Computed values

When Cd4SeTe3 (space group P-4m2) is calculated with PET-OMAD-S (machine-learned potential), the unit cell volume is 261.1 Å³, the number of formula units Z is 1 and the volume per atom is 32.64 Å³. When SrPbZrTiO6 (space group I-4) is calculated with r2SCAN, the unit-cell volume (20 atoms) is 260.5 Å³. We ran r2SCAN on NaOsSn4 (space group I4/mcm) and found that its unit cell volume (24 atoms) is 545.0 Å³. When TiV5 (space group P2/m) is calculated with PET-OMat-S (machine-learned potential), the cell volume is 84.26 Å³, the number of atoms in the cell is 6 and the volume per atom is 14.04 Å³. We ran GFN1-xTB (tight binding) on Al6PAs5 (space group Cm) and found that its conventional cell volume is 518.3 Å³ and its number of atoms in the cell is 24. We ran PBEsol on PtSi (space group P63/mmc) and found that its volume of the unit cell (4 atoms) is 62.68 Å³. We ran r2SCAN on GeRuO3 (space group P2_1/c) and found that its cell volume V (Z = 16) is 809.6 Å³. We ran PET-OMat-S (machine-learned potential) on Be2CdZn3Se6 (space group P3m1) and found that its conventional cell volume is 269.4 Å³, its number of formula units Z is 1 and its volume per atom is 22.45 Å³. We ran r2SCAN on PbZrO3 (space group P4mm) and found that its unit cell volume is 73.20 Å³ and its number of atoms in the cell is 5. We ran r2SCAN+rVV10 on CsAgMgTe2 (space group I-4m2) and found that its cell volume V (Z = 2) is 328.8 Å³. When Ag3P (space group Pmm2) is calculated with PBEsol, the unit-cell volume (4 atoms) is 65.24 Å³. When Ti5MoCuGe (space group Pmm2) is calculated with r2SCAN, the cell volume (Z = 1) is 123.4 Å³. When LaHfRh2 (space group P4/mmm) is calculated with PBEsol, the volume of the unit cell (4 atoms) is 76.99 Å³ and the volume per atom is 19.25 Å³. When Cd2SSe (space group I4_1/amd) is calculated with TM, the cell volume is 340.2 Å³ and the number of atoms in the cell is 16. We ran r2SCAN on Cs3Al2F9 (space group R3m) and found that its unit-cell volume (hexagonal axes, 42 atoms) is 765.2 Å³. When In2AsBi (space group I-42d) is calculated with r2SCAN, the unit-cell volume (16 atoms) is 530.1 Å³. When ScGa2Al3N6 (space group C2/m) is calculated with PBEsol, the conventional cell volume is 219.9 Å³ and the number of formula units Z is 2. When TaAl3 (space group Pm-3m) is calculated with LAK, the conventional cell volume (Z = 1) is 63.60 Å³. We ran r2SCAN+rVV10 on BaSrMgAsP (space group Cmc2_1) and found that its volume of the unit cell (Z = 4) is 581.2 Å³. When BeHgF3 (space group Pm-3m) is calculated with AM05+U, the volume of the conventional unit cell (5 atoms) is 53.33 Å³. We ran BEEF-vdW on TaIrSi (space group F-43m) and found that its unit cell volume is 210.8 Å³, its number of formula units Z is 4 and its volume per atom is 17.57 Å³. We ran r2SCAN on Li3N (space group Pm-3m) and found that its unit-cell volume (Z = 1) is 57.76 Å³ and its volume per atom is 14.44 Å³. We ran PET-MAD-S 1.6 (machine-learned potential) on BaSrAuGe (space group R3m) and found that its cell volume (hexagonal axes) is 461.5 Å³ and its number of formula units Z is 3. When Sr2CaN2 (space group I4/mmm) is calculated with PBEsol, the conventional cell volume (Z = 2) is 215.6 Å³. When MgSnO3 (space group Pnma) is calculated with MACE-MPA-0 (machine-learned potential), the unit-cell volume (Z = 4) is 227.2 Å³ and the volume per atom is 11.36 Å³. When LaNiGa3 (space group I4mm) is calculated with r2SCAN, the unit-cell volume is 187.4 Å³, the number of formula units Z is 2 and the volume per atom is 18.74 Å³. We ran optB86b-vdW on SrIBr (space group Pnma) and found that its volume of the conventional unit cell (Z = 4) is 394.4 Å³ and its volume per atom is 32.87 Å³. When Ca15Zn4BeO20 (space group P1) is calculated with r2SCANh, the conventional cell volume (Z = 1) is 516.8 Å³. We ran PET-OMat-S (machine-learned potential) on Rb3ScCl6 (space group Fm-3m) and found that its unit cell volume (Z = 4) is 1406 Å³. We ran PBE on BaIn2 (space group P4/nmm) and found that its volume of the conventional unit cell (Z = 2) is 216.5 Å³. We ran LDA on W2RuNi2Si4 (space group P3m1) and found that its conventional cell volume (9 atoms) is 129.0 Å³. When Y4Si5Ge (space group C2/m) is calculated with PBEsol, the unit cell volume is 392.2 Å³, the number of atoms in the cell is 20 and the volume per atom is 19.61 Å³.